| Formula | Space group | System | Functional | Remark | Result | expt. |
|---|---|---|---|---|---|---|
| Cs2MnBr4Cl2 | I4/mmm | - | r2SCAN+SOC | - | orbital moments (spins along c, Mn) 0.052 μB; orbital moments (spins along [110], Mn) 0.019 μB; orbital moments (spins along [110], Br) 0.008 μB | - |
| V3O5 | P-1 | - | r2SCAN+U | - | energy of formation -2.5 eV/atom | V3O5 (P2/c): formation enthalpy = -2.5043 eV/atom (298 K) |
| RbTlPuSe3 | P2_1/m | - | HSE06 | - | calculated band gap 0.8 eV | - |
| AgVO3 | R-3 | - | HSE06 | - | calculated least direct gap 2.78 eV; calculated band gap with spin-orbit coupling 2.64 eV | - |
| MnO2(110)/CsCl(110) junction | - | - | r2SCAN+rVV10 | - | work of separation 0.337 J/m²; shortest distance across 3.14 Å; interface dipole 1.30 eV | - |
| ZrSnF6 | P2/c | - | r2SCAN+rVV10 | - | electrons' distance to the next band at their edge 0.27 eV; holes' least distance to the next band, among the states near their edge 0.43 eV; hole mass in the lightest direction 1.03 mₑ; hole mass in the heaviest direction 2.64 mₑ; distance from the holes' edge to the other spin's 0.00 eV; holes' distance to the next band at their edge 0.65 eV | - |
| La2MgPtO6 | P21/c | at 300 K | r2SCAN | - | lattice thermal conductivity within one 100 nm grain (a) 3.3 W/(m K); lattice thermal conductivity within one 100 nm grain (b) 3.0 W/(m K); lattice thermal conductivity within one 100 nm grain (c) 3.4 W/(m K) | - |
| RuO4 | C2/c | biaxial ε_∥ = -1%, (001) plane | HSE06+D3 | - | calculated band gap 3.9 eV | - |
| Nb2FePdSn2 | I-42d | - | r2SCAN | - | largest shear thickness coupling k2 11.8 %; largest clamped film e31f 2.44 C/m²; largest harvesting figure 15.3 GPa | - |
| amorphous Ge15Se75Te10 | - | - | r2SCAN with HSE06's shift | a learned potential made the glass; this method failed a lab check: Tauc gap, between like materials | calculated Tauc gap 1.364 eV | - |
| CaCd2As2(10-11)/CaSb2O6(10-11) junction | - | - | r2SCAN+rVV10 | - | work of separation 0.88 J/m²; shortest distance across 2.21 Å; interface dipole -0.73 eV | - |
| YNiSn2 | Cmcm | - | r2SCAN | - | mean interband ε2 from 800 to 2500 nm 22 | - |